formula; space group; system; functional; remark; m_e* [m_0]
Li2Ga2SeTe3; C2; -; vdW-DF-cx; -; 0.23
CdBe6S7; R3m, #160; -; DFT (r2SCAN); -; 0.42
RbCsMgBr2Cl2; I4mm, #107; -; TASK; -; 0.50
Rb2NaInAs2; Ibam; -; r2SCAN+rVV10; -; 0.16
BaSrSi8O18; P312, #149; -; DFT (PBEsol); -; 0.51
C17H17N3; P-1, #2; -; r2SCAN+rVV10; -; 2.30
Sn(SCN)2; P-1; -; r2SCAN+rVV10; -; 1.50
Rb2KMg2H7; I4/mmm; -; DFT (r2SCAN); -; 0.83
LiHfIrGe; F-43m, #216; -; HLE17; -; 0.35
Cs5TlCl6; C2/m; -; r2SCAN+rVV10; -; 2.10
Ga2In2Te5Se; Cm, #8; -; HSE06+D3(BJ); doubtful; 0.12
AuGaS2; Cc, #9; -; DFT (PBEsol); -; 0.25
C2H6Zn; P21/c, #14; -; r2SCAN+D3(BJ); -; 0.82
InNbTeO5(TeO3); Pca21, #29; -; DFT (r2SCAN); -; 1.00
GeBr3; R-3, #148; lattice parameters set to GeI3 values; DFT (LDA); -; 0.87
Rb2Hf(PO4)2; P-3; -; DFT (r2SCAN); -; 0.62